First-principles data

compound  symmetry  functional  result
CeAu4ZnGa  I-4m2  MACE-MPA-0 (machine-learned potential)  unit cell volume 270.4 Å³; number of atoms in the cell 14; volume per atom 19.31 Å³
LiNbO3-type MgTiO3  R3c  GGA-PBEsol  unit cell volume (hexagonal axes, Z = 6) 304.8 Å³; volume per atom 10.16 Å³
GeC2As4  Pn-3m  GGA-PBEsol  cell volume (14 atoms) 1031 Å³
ordered Zr0.25Ti0.75  P6/mmm  r²SCAN  volume of the conventional unit cell (12 atoms) 228.2 Å³
AgGaTe2  Pna21  r²SCAN  cell volume (Z = 4) 491.8 Å³
Ba2BiTe  C2/m  r²SCAN+rVV10  unit cell volume 678.2 Å³; number of formula units Z 4
rock-salt InP  Fm-3m  rev-vdW-DF2  cell volume V (Z = 4) 167.9 Å³
Li2AuPtCd4  R3m  rSCAN  cell volume V (hexagonal axes, Z = 3) 428.4 Å³
W19MoSi4  P4/mmm  GGA-PBEsol  unit cell volume 362.2 Å³; number of formula units Z 1; volume per atom 15.09 Å³
2H-AgGaO2  P63/mmc  WC  unit cell volume (8 atoms) 96.99 Å³
BeCdO2  Pmc21  GGA-PBEsol  cell volume V 84.88 Å³; number of formula units Z 2
ZnGe2HfO5  P3m1  rVV10  volume of the conventional unit cell 137.0 Å³; number of formula units Z 1
CdZn2Sn  F-43m  GGA-PBE  unit cell volume (Z = 4) 346.5 Å³
BaCa2P2  P-3m1  HSE  unit-cell volume 154.2 Å³; number of atoms in the cell 5; volume per atom 30.85 Å³
LuOCl  R-3m  r²SCAN  unit cell volume (hexagonal axes) 339.1 Å³; number of atoms in the cell 18
NiPTe  P3m1  rVV10  unit-cell volume 58.21 Å³; number of formula units Z 1
W2IrCu  I4/mmm  vdW-DF-cx  unit cell volume (Z = 2) 114.1 Å³
sulvanite Cu3NbSe4  P-43m  r²SCAN0  unit cell volume (8 atoms) 185.4 Å³; volume per atom 23.17 Å³
In2Te2S  R3m  r²SCAN+rVV10  volume of the conventional unit cell (hexagonal axes) 466.4 Å³; number of atoms in the cell 15; volume per atom 31.09 Å³
Hf2B  R3m  HISS  unit cell volume (hexagonal axes) 294.2 Å³; number of atoms in the cell 18
SnGeSi2O8  Cmm2  GGA-PBE  conventional cell volume 231.0 Å³; number of formula units Z 2
PbZn2PBi  P4mm  PET-OMAD-S (machine-learned potential)  unit cell volume (Z = 1) 123.4 Å³; volume per atom 24.68 Å³
Sb2Te3  R-3m  PET-OMat-S+D3(BJ) (machine-learned potential)  unit cell volume (hexagonal axes, Z = 3) 479.0 Å³
Li5Mg2Ge  P4/mmm  HSE  unit-cell volume (8 atoms) 139.9 Å³; volume per atom 17.49 Å³